Computed values

Within r²SCAN+rVV10, orthorhombic AgBaS2 in Cmcm is found to have a volume of the conventional unit cell of 415.9 Å³ and a number of formula units Z of 4. SnZrTe3 in R3m was studied in r2SCAN, where its volume of the conventional unit cell (hexagonal axes, 15 atoms) equals 573.5 Å³. Within r2SCAN, YMgPt2Sb2 in P-4m2 is found to have a volume of the conventional unit cell (Z = 1) of 134.7 Å³. Within r²SCANh, triclinic Ir6O36SbSc17 in P1 is found to have a volume of the conventional unit cell of 706.2 Å³, a number of formula units Z of 1 and a volume per atom of 11.77 Å³. Within rev-vdW-DF2, Na2Mg2BiSb in P4mm is found to have a volume of the conventional unit cell (6 atoms) of 168.7 Å³. Within r2SCAN, LaAl4 in I4/mmm is found to have a volume of the conventional unit cell (Z = 2) of 212.0 Å³. Within r²SCAN+rVV10, LaInBi in I41md is found to have a volume of the conventional unit cell (Z = 4) of 387.1 Å³. monoclinic Bi2InMgMn4Pd8 in C2/m was studied in HISS, where its volume of the conventional unit cell (32 atoms) equals 546.7 Å³ and its volume per atom equals 17.08 Å³.